TiMg₆O₈ (210) surface (Fm3̄m)
functional: r2SCAN
surface formation energy: 1.71 J/m2

Gd₂OSeF₂ (P6₃/m)
functional: r2SCAN
mean phonon frequency ⟨ω⟩ for Gd atoms: 131 cm⁻¹
mean phonon frequency ⟨ω⟩ for O atoms: 409 cm⁻¹
mean phonon frequency ⟨ω⟩ for Se atoms: 142 cm⁻¹
mean phonon frequency ⟨ω⟩ for F atoms: 283 cm⁻¹

ZrBaGe₂O₇ (C2)
functional: r2SCAN
max. EO coefficient rij: 3.09 pm/V
maximum electro-optic figure of merit n³r: 20.1 pm/V
maximum n³r/ε with ε along the applied field: 1.69 pm/V

Mn₆BaO₁₂ (C2/m)
functional: r2SCAN
incompressibility: 145 GPa